Simulation summary

Co₄CuSn₅ (space group P4/mmm) by PBEsol+DMFT → electronic heat capacity coefficient γ 39.68 mJ/(mol K²)
NaLiBa₂Nb₄O₁₂ (space group I4/mmm), 6 GPa by PBEsol+DMFT → electronic heat capacity coefficient γ 11.84 mJ/(mol K²)
Cu₅Co₇ (space group P3m1) by PBEsol+DMFT → electronic heat capacity coefficient γ 148.2 mJ/(mol K²)
orthorhombic BaVS₃(110), 17.2 Å thick by PBEsol+DMFT → electronic heat capacity coefficient γ 25.600 mJ/(mol K²)
Ta3Ru (space group Immm) by PBEsol+DMFT → electronic heat capacity coefficient γ 5.232 mJ/(mol K²)
Mo₂STe₃ (space group P3m1) by PBEsol+DMFT → electronic heat capacity coefficient γ 1.272 mJ/(mol K²)
IrCo₂Al, (110)-oriented film, roughly 7 Å in thickness, outermost Al sites occupied by Ag by PBEsol+DMFT → electronic heat capacity coefficient γ 27.164 mJ/(mol K²)
Ni2Co3Ru5 (space group Amm2), Amm2 order with 30% unlike pairs by PBEsol+DMFT → electronic heat capacity coefficient γ 68.09 mJ/(mol K²)
VRu₃ (space group Pm3̄m) by PBEsol+DMFT → electronic heat capacity coefficient γ 12.480 mJ/(mol K²)
tetragonal MoB by PBEsol+DMFT → electronic heat capacity coefficient γ 1.630 mJ/(mol K²); vs expt.: MoB (phase not stated): Sommerfeld coefficient 2.32 mJ/(mol K²)
VPd (space group Pmma), ε_[100] = +0.75%, uniaxial by PBEsol+DMFT → electronic heat capacity coefficient γ 9.428 mJ/(mol K²)
Ba2NiCu3Si2 (space group P3m1) by PBEsol+DMFT → electronic heat capacity coefficient γ 8.808 mJ/(mol K²)